formula; symmetry; method; result
SrCaNi(PO4)2; P-1; r2SCAN+U; "energy above the convex hull 22 meV/atom; ρ_calc 3.86 g/cm^3"
CsCaYF6; Imma; DFT-r2SCAN; "energy above the convex hull 92 meV/atom; cohesive energy 5.34 eV/atom; ρ_calc 3.18 g/cm^3"
CsHgInBr4; C2/m; r2SCAN+rVV10; "energy above the convex hull 91 meV/atom; cohesive energy 2.57 eV/atom; ρ_calc 4.77 g/cm^3; ΔEf with SOC -1.111 eV/atom"
Ba2ZnP2; Cmc21; r2SCAN+rVV10; "energy above the convex hull 31 meV/atom; cohesive energy 3.73 eV/atom; ρ_calc 4.52 g/cm^3"
Rb4AuBr3; Cmmm; r2SCAN+rVV10; "energy above the convex hull 33 meV/atom; cohesive energy 2.97 eV/atom; ρ_calc 4.02 g/cm^3; ΔEf with SOC -1.501 eV/atom"
RbTlTiO3; Cmcm; DFT-r2SCAN; "energy above the convex hull 17 meV/atom; cohesive energy 5.01 eV/atom; ρ_calc 5.57 g/cm^3; ΔEf with SOC -2.312 eV/atom"
K3La2AcTe6; C2/m; r2SCAN+rVV10; "energy above the convex hull 2 meV/atom; cohesive energy 4.26 eV/atom; ρ_calc 4.90 g/cm^3; ΔEf with SOC -1.742 eV/atom"
KAs2; C2/m; r2SCAN+rVV10; "energy above the convex hull 19 meV/atom; cohesive energy 2.80 eV/atom; ρ_calc 3.68 g/cm^3"